DFT results

We ran r²SCAN+D4 on a 2D sheet of In₃GaSe₃S (space group Pmc2₁) (number of layers: 1) and found that its cleavage energy is 0.21 J/m2.
We ran rVV10 on a 2D sheet of MoReS₃Se (space group Cm) (number of layers: 2) and found that its cleavage energy is 0.51 J/m2.